formula; space group; functional; remark; result
Al6CoRu5; Immm; r²SCAN; -; total magnetic moment 0.00 μB per formula unit
ScNb2C3; P-3m1; r²SCAN; -; net magnetic moment 0.00 μB per formula unit
F8Fe4Li2O; Cc; PBE+U; -; total spin moment per formula unit 0.00 μB
Li5O30Te7V3; P1; r2SCAN+U; the magnetic order is undecided; total magnetic moment per formula unit 0.00 μB